Computed values

orthorhombic SrSnO3 in Imma | HSE06 | volume of the unit cell (20 atoms) 265.0 Å³ | volume per atom 13.25 Å³
tetragonal Si2BP in I-42d | r²SCAN+rVV10 | volume of the unit cell (Z = 4) 241.8 Å³
tetragonal Hf2Nb2C3 in P4/mmm | r2SCAN | volume of the unit cell (7 atoms) 93.52 Å³
tetragonal Zr2Ti2BiSb in I4mm | PBEsol | volume of the unit cell (Z = 2) 246.7 Å³
tetragonal Sr2Fe2O5 in P4/mmm | SevenNet-l3i5 (machine-learned potential) | volume of the unit cell (9 atoms) 119.6 Å³
antifluorite Ca2Sn | TM | volume of the unit cell (12 atoms) 421.1 Å³
rhombohedral FeCr(BO3)2 in R-3 | r2SCAN | volume of the unit cell (hexagonal axes) 263.7 Å³ | number of formula units Z 3
tetragonal CrMn5RhIr5Pd in I4mm | r2SCAN | volume of the unit cell (Z = 2) 356.2 Å³ | volume per atom 13.70 Å³
tetragonal Ga3NAs2 in I-4m2 | PBEsol | volume of the unit cell (12 atoms) 220.0 Å³
aragonite CaCO3 | HSE06 | volume of the unit cell (Z = 4) 228.2 Å³
Cs3Cu5O4 in C2/m | r²SCAN+U | volume of the unit cell 574.1 Å³ | number of atoms in the cell 24
orthorhombic CsSm2CuSe4 in Cmcm | PBE | volume of the unit cell (Z = 4) 922.2 Å³
trigonal Cd3S2Te in P3m1 | optB88-vdW+U | volume of the unit cell 173.6 Å³ | number of formula units Z 1 | volume per atom 28.93 Å³
tetragonal TiCo2Cu in P4/mmm | MACE-MPA-0 (machine-learned potential) | volume of the unit cell (4 atoms) 47.87 Å³
In2Ga3N4Sb in R3m | PET-OMat-S (machine-learned potential) | volume of the unit cell (hexagonal axes) 502.9 Å³ | number of atoms in the cell 30 | volume per atom 16.76 Å³
rhombohedral Sc3CoPd4SbTe3 in R3m | r2SCAN | volume of the unit cell (hexagonal axes, Z = 3) 776.5 Å³
trigonal In4NAs2P in P3m1 | LDA | volume of the unit cell (8 atoms) 188.9 Å³
orthorhombic Mo3Ru3AgAl in Pmm2 | r²SCAN+rVV10 | volume of the unit cell 118.1 Å³ | number of formula units Z 1
hexagonal RbBC in P6_3/mmc | LAK | volume of the unit cell 79.05 Å³ | number of formula units Z 2
hexagonal Bi2Ge3O9 in P6_3/m | HSE06 | volume of the unit cell (28 atoms) 431.5 Å³
cubic perovskite PbHfO3 | PBEsol | volume of the unit cell 69.28 Å³ | number of atoms in the cell 5
spinel CdCr2Se4 in Fd-3m | BLYP | volume of the unit cell (Z = 8) 1357 Å³ | volume per atom 24.23 Å³
Pd2Cu2InGa in P-6m2 | PBE | volume of the unit cell (6 atoms) 90.30 Å³ | volume per atom 15.05 Å³
fluorite-type SnO2 | LDA | volume of the unit cell 128.5 Å³ | number of formula units Z 4
cubic Zr3GeO8 in P-43m | rigid-ion Morse (force field) | volume of the unit cell (12 atoms) 131.4 Å³
orthorhombic Y3Ag2 in Cmmm | HSE06 | volume of the unit cell (10 atoms) 271.0 Å³ | volume per atom 27.10 Å³
GdCuSTe in R-3m | PBEsol | volume of the unit cell (hexagonal axes, 24 atoms) 553.6 Å³
galenobismutite (PbBi2S4) | revPBE+D3 | volume of the unit cell (Z = 4) 675.4 Å³
rhombohedral ScVO3 in R-3 | PBEsol | volume of the unit cell (hexagonal axes) 319.3 Å³ | number of formula units Z 6
monoclinic MnInSi in P2_1 | r2SCAN | volume of the unit cell (Z = 26) 1314 Å³ | volume per atom 16.84 Å³
zincblende SiGe | GFN1-xTB (tight binding) | volume of the unit cell 185.2 Å³ | number of atoms in the cell 8
K2Mn3S4 in P2/c | r2SCAN | volume of the unit cell (Z = 2) 422.3 Å³